trigonal EuMn₂Sb₂ (space group P-3m1); r²SCAN+rVV10; absorptive part of the interband relative permittivity at 3 eV 12; absorptive part of the interband relative permittivity at 5 eV 8.5
monoclinic Mg₂TiTaN₄ (space group P2/m); DFT-r2SCAN; absorptive part of the interband relative permittivity at 0.5 eV 2.1; absorptive part of the interband relative permittivity at 0.75 eV 0.53; absorptive part of the interband relative permittivity at 1 eV 0.26; absorptive part of the interband relative permittivity at 1.25 eV 0.18; absorptive part of the interband relative permittivity at 1.5 eV 0.25; absorptive part of the interband relative permittivity at 2 eV 0.22
cubic quadruple perovskite CdMn₇O₁₂; r²SCAN+U; absorptive part of the interband relative permittivity at 0.5 eV 7.7; absorptive part of the interband relative permittivity at 0.75 eV 8.8; absorptive part of the interband relative permittivity at 1 eV 7.7; absorptive part of the interband relative permittivity at 1.25 eV 4.5; absorptive part of the interband relative permittivity at 1.5 eV 2.5; absorptive part of the interband relative permittivity at 2 eV 2.6
tetragonal FeAuAl₂ (space group P4/mmm); DFT-r2SCAN; absorptive part of the interband relative permittivity at 0.5 eV 16; absorptive part of the interband relative permittivity at 0.75 eV 25; absorptive part of the interband relative permittivity at 1 eV 38; absorptive part of the interband relative permittivity at 1.25 eV 31; absorptive part of the interband relative permittivity at 1.5 eV 25; absorptive part of the interband relative permittivity at 2 eV 19
Ca4Rh7Sn6 (space group Im-3m); DFT-r2SCAN; absorptive part of the interband relative permittivity at 0.5 eV 61; absorptive part of the interband relative permittivity at 0.75 eV 67; absorptive part of the interband relative permittivity at 1 eV 33; absorptive part of the interband relative permittivity at 1.25 eV 26; absorptive part of the interband relative permittivity at 1.5 eV 26; absorptive part of the interband relative permittivity at 2 eV 20
La2PdAu3Sn2 (space group P3m1); DFT-r2SCAN; absorptive part of the interband relative permittivity at 0.5 eV 100; absorptive part of the interband relative permittivity at 0.75 eV 40; absorptive part of the interband relative permittivity at 1 eV 16; absorptive part of the interband relative permittivity at 1.25 eV 13; absorptive part of the interband relative permittivity at 1.5 eV 12; absorptive part of the interband relative permittivity at 2 eV 13
rhombohedral CuAgAu₄Zn₂ (space group R-3m); DFT-r2SCAN; absorptive part of the interband relative permittivity at 0.5 eV 114; absorptive part of the interband relative permittivity at 0.75 eV 35; absorptive part of the interband relative permittivity at 1 eV 11; absorptive part of the interband relative permittivity at 1.25 eV 4.8; absorptive part of the interband relative permittivity at 1.5 eV 2.6; absorptive part of the interband relative permittivity at 2 eV 1.6
Ba2PdSn6 (space group P-3m1); DFT-r2SCAN; absorptive part of the interband relative permittivity at 3 eV 14; absorptive part of the interband relative permittivity at 5 eV 6.2
rhombohedral LaNi₂Zn (space group R-3m); DFT-r2SCAN; absorptive part of the interband relative permittivity at 0.5 eV 88; absorptive part of the interband relative permittivity at 0.75 eV 39; absorptive part of the interband relative permittivity at 1 eV 23; absorptive part of the interband relative permittivity at 1.25 eV 22; absorptive part of the interband relative permittivity at 1.5 eV 27; absorptive part of the interband relative permittivity at 2 eV 20
SrBiO3 (space group R-3); DFT-r2SCAN; absorptive part of the interband relative permittivity at 3 eV 1.3; absorptive part of the interband relative permittivity at 5 eV 3.1
InIr4Se8 (space group F-43m); DFT-r2SCAN; absorptive part of the interband relative permittivity at 0.5 eV 9.0; absorptive part of the interband relative permittivity at 0.75 eV 5.1; absorptive part of the interband relative permittivity at 1 eV 3.1; absorptive part of the interband relative permittivity at 1.25 eV 5.4; absorptive part of the interband relative permittivity at 1.5 eV 8.0; absorptive part of the interband relative permittivity at 2 eV 10
orthorhombic NiPd₃Sb₂ (space group Ibam); DFT-r2SCAN; absorptive part of the interband relative permittivity at 3 eV 11; absorptive part of the interband relative permittivity at 5 eV 6.7